Computed values

compound & space group & method & remark & result \\
\hline
BaCu2O2 & I4/mmm & PW91 & - & conventional cell volume (10 atoms) 141.5 Å³ \\
tetragonal Au₃Cr & I4/mmm & SevenNet-l3i5 (machine-learned potential) & - & conventional cell volume (16 atoms) 279.7 Å³ \\
alpha-GaPO₄ & - & HSE06 & - & conventional cell volume 239.8 Å³; number of formula units Z 3; volume per atom 13.32 Å³ \\
monoclinic PtBa₃As & P2₁/c & r2SCAN+rVV10 & - & conventional cell volume (Z = 4) 708.6 Å³ \\
Cu2Te3 & R-3m & rVV10 & - & conventional cell volume (hexagonal axes, 15 atoms) 355.1 Å³ \\
rhombohedral AlNiO₃ & R3̄ & PBEsol & - & conventional cell volume (hexagonal axes, 30 atoms) 263.1 Å³ \\
monoclinic C₂H₆Cl₂STe & P2₁ & r2SCAN+D3(BJ) & - & conventional cell volume (Z = 2) 361.7 Å³ \\
K2GeF6 & P-3m1 & PBEsol & - & conventional cell volume 127.5 Å³; number of formula units Z 1 \\
TiBr2 & P-3m1 & BLYP & it relaxed far from the starting structure & conventional cell volume 163.8 Å³; number of atoms in the cell 3; volume per atom 54.59 Å³ \\
2H-AgCoO2 & P63/mmc & PBEsol & - & conventional cell volume 85.68 Å³; number of atoms in the cell 8 \\
tetragonal WVCrO₆ & P4̄2₁m & r2SCAN+U & - & conventional cell volume 189.5 Å³; number of atoms in the cell 18 \\
rock-salt PbTe & - & SCAN & - & conventional cell volume (8 atoms) 272.8 Å³ \\
orthorhombic ScS₂ & Immm & PBE & - & conventional cell volume (12 atoms) 234.2 Å³ \\
CdCuTeF & P4/nmm & HISS+SOC & - & conventional cell volume (Z = 2) 145.5 Å³ \\
braunite Mn₇SiO₁₂ & - & AM05 & - & conventional cell volume (160 atoms) 1643 Å³ \\
HfZrTi2O8 & I-4m2 & r2SCAN & - & conventional cell volume 293.4 Å³; number of formula units Z 2; volume per atom 12.22 Å³ \\
trigonal Ga₃S₄ & P3̄m1 & r2SCAN & - & conventional cell volume (Z = 1) 149.0 Å³ \\
Sr2RuGa & R3m & PET-MAD-S 1.6 (machine-learned potential) & - & conventional cell volume (hexagonal axes, Z = 3) 390.2 Å³ \\
CrNi6Sb & P4/mmm & MACE-MPA-0 (machine-learned potential) & - & conventional cell volume 96.84 Å³; number of formula units Z 1 \\
double perovskite CoCa₂TeO₆ & - & r2SCAN+U & - & conventional cell volume (Z = 2) 235.8 Å³; volume per atom 11.79 Å³ \\
hexagonal Pd2Ge & P-62m & SG4 & - & conventional cell volume (9 atoms) 132.3 Å³; volume per atom 14.70 Å³ \\
CsSbSe2 & C2/c & optB86b-vdW & - & conventional cell volume (Z = 4) 633.4 Å³; volume per atom 39.59 Å³ \\
orthorhombic ZnGeN₂ & Pmc2₁ & PET-OMat-S (machine-learned potential) & - & conventional cell volume (8 atoms) 93.74 Å³; volume per atom 11.72 Å³ \\
SrO2 & Pa-3 & MACE-MPA-0 (machine-learned potential) & - & conventional cell volume 191.8 Å³; number of atoms in the cell 12 \\